Within HSE03, Ag$_{5}$Mg in R32, No. 155 is found to have a conventional cell volume (hexagonal axes, 18 atoms) of 322.1 Å³.
Hf$_{3}$Bi in Pm-3n, No. 223 was studied in PET-OMAD-S (machine-learned potential), where its cell volume V (8 atoms) equals 173.8 Å³.
rubidium niobate in C2/m, No. 12 was studied in r²SCAN, where its unit cell volume equals 666.4 Å³ and its number of atoms in the cell equals 40.
NaSiH3 in Pnma was studied in r²SCAN, where its volume of the conventional unit cell (20 atoms) equals 254.4 Å³.